DFT results

G0W0@r2SCAN run on defect chalcopyrite mercury selenogallate, based on the r²SCAN-rVV10 crystal structure finished: computed smallest valence-to-conduction band separation at the same k-point = 2.13 eV; vs observed: smallest direct gap = 1.95 eV (thiogallate, 300 K, optical)
DFT-PBEsol run on Ti2CuZn in I4/mmm finished: computed E_gap = 0.00 eV
r2SCAN+U run on NiSiB2O6 in R-3, no. 148, 600 K finished: lattice component of thermal conductivity (κ_l) = 11 W/(m·K), phonon thermal conductivity of the isotopically pure crystal = 11 W/(m·K), κ_lat (grain size 100 nm) = 8.3 W/(m·K), lattice heat diffusivity = 2.6 mm²/s, volumetric heat capacity at constant volume = 4.20 MJ/(m³ K), heat-capacity-weighted phonon–phonon linewidth in per cent of frequency = 1.8
DFT-PBEsol run on V2TaZrGeSi in Pm, no. 6 finished: density of states N(E) averaged over approximately E_F ± 0.4 eV = 0.497 states/eV per atom
HSE12 run on Ti-Ta-Al compound Ti4TaAl5 in P2/m, no. 10, neutral Ti-on-Al antisite (site 1 of 3), 30 atoms/cell finished: density of states N(E) averaged over approximately E_F ± 0.4 eV = 0.509 states/eV per atom
DFT-r2SCAN run on zirconium tin phosphide Zr2SnP in R3m, no. 160 finished: interband ε_2 at 3 eV = 14, interband ε_2 at 5 eV = 9.9
r2SCAN+rVV10 run on AuKBrCl2 in C2/m, no. 12 finished: hole effective mass at 14° from the normal to the bc plane = 1.9 m_e, hole effective mass at 14 degrees from the crystallographic c direction = 4.0 m_e, hole effective mass along the b axis = 4.6 m_e
r2SCAN+rVV10 run on silver hafnium telluride Ag2HfTe3 in C2/m, no. 12 finished: hydrostatic pressure coefficient of the energy gap = -58.2 meV/GPa, computed ∂E_g/∂(ln V) = 2.36 eV, computed direct-gap volume deformation potential a_V = 1.40 eV, hydrostatic bulk modulus = 40.5 GPa
DFT-r2SCAN run on Nb-V-Fe compound Nb2V3Fe in R-3m, no. 166, under biaxial strain of -3% in the (0001) plane finished: lowest q = 0 optical phonon frequency ν_opt (minus sign if imaginary) = 165.8 cm⁻¹
DFT-r2SCAN run on Ca-Ir-Pt-Ga compound CaIrPtGa2 in P4/nmm, no. 129 finished: average volume per atom = 18.3 Å^3/atom
r2SCAN+SOC run on ordered Cs0.75Rb0.25Au in Pmmm, no. 47 finished: r2SCAN gap with SOC = 0.95 eV
DFT-r2SCAN run on La2Pd3InGe4 in P-4m2 finished: elastic stiffness C11 = 151 GPa, elastic stiffness C12 = 64.0 GPa, elastic stiffness C13 = 87.8 GPa, elastic stiffness C33 = 149 GPa, elastic stiffness C44 = 45.1 GPa, elastic stiffness C66 = 33.9 GPa
DFT-r2SCAN run on LaNiCuGaSn in P4/nmm finished: plasma frequency ω_p = 4.48 eV, v_F,rms = 4.97 ×10⁵ m/s, product of resistivity and mean free path = 13.0 ×10⁻¹⁶ Ω m², ω_p,min = 3.65 eV, largest principal value of ω_p = 4.85 eV, ρλ product along the best axis = 11.0 ×10⁻¹⁶ Ω m²
DFT-PBEsol run on Fe3Al2Sn in P-3m1 finished: calculated density = 7.527 g/cc, mean nearest-neighbour distance = 2.470 Å, lattice constant a = 4.128 Å, length of lattice vector c = 5.086 Å, mean Sn-site bond distance (CN = 8) = 2.540 Å
DFT-r2SCAN run on BiSc6Se3 in P21/m, neutral Se vacancy finished: change in net magnetic moment per vacancy = 2.59 μ_B
MACE-MPA-0+D3(BJ) (machine-learned potential) run on InGeS3 in C2/m, no. 12, two-dimensional crystal, 2-layer-thick film finished: cleavage energy E_cl = 0.39 J/m^2